Calculated properties

Compound, Symmetry, Functional, Energy above the convex hull [meV per atom], Cohesive energy Ec [eV atom⁻¹], Total DOS at the Fermi energy [per eV per atom], Bare Sommerfeld coefficient [mJ/(mol K²)], ρ_calc [g/cm^3], ΔEf with SOC [eV atom⁻¹]
ThIr2Ge2, P4/nmm, r²SCAN, 0.0, 6.48, 0.55, 6.55, 13.78, -0.879